| Compound | Space group | Method | Remark | Result |
|---|---|---|---|---|
| ZrPdCuIn | F-43m | r²SCAN | - | total magnetic moment per formula unit 0.00 μB |
| rhombohedral Ge$_2$WCrTe$_6$ | R3, rhombohedral | LDA | another spin order may be lower | total spin moment 4.46 μB/formula unit |
| NdNi2Ge2 | I4/mmm | LAK | other calculations of this phase find no net moment | magnetic moment 4.29 μB per formula unit |
| monoclinic Mn$_3$Te$_4$ | C2/m, monoclinic | r²SCAN | - | magnetic moment per formula unit 13.00 μB |